We ran r²SCAN+rVV10 on a (111)-oriented surface of osmium aluminum antimonide OsAlSb in #64 and found that its E_surf is 1.07 J m-2.
We ran r2SCAN meta-GGA on K4LiNp3O12 in Im-3m and found that its bulk modulus is 80 GPa.
We ran r2SCAN meta-GGA on intermetallic CaNi4In in #216 and found that its average Bader charge of Ca is 1.26 e, its average Bader charge of Ni is -0.39 e and its average Bader charge of In is 0.30 e.
When the hafnium zirconium niobium antimonide HfZrNbSb in #139 is calculated with r²SCAN+D3(BJ)-ATM, the formation energy from the elements is -0.43 eV per atom.
We ran DFT (PBEsol) on a substitutional Sc impurity at the In site (ScIn) in InAl2BN4 in #111 (site fraction 1/8) and found that its calculated maximum gap around the Fermi energy is 2.109 eV and its calculated highest occupied to lowest unoccupied eigenvalue gap is 2.109 eV.
We ran r²SCAN+rVV10 and r²SCAN on CdI2-type MgCl2 and found that its wavenumber of the most intense infrared band is 254 cm^-1, its maximum IR mode intensity is 550 km/mol, its IR intensity summed over all modes is 680 km/mol and its largest ωLO among the polar modes is 401 cm^-1.
When the thallium manganese fluoride TlMnF4 in #15 is calculated with r²SCAN+U, the nearest-neighbour bond length d(Mn–F) is 1.84 Å and the nearest-neighbour bond length d(Tl–F) is 2.65 Å.
When intermetallic ZrTi2Al in #38 is calculated with r2SCAN meta-GGA, the bulk modulus is 102 GPa.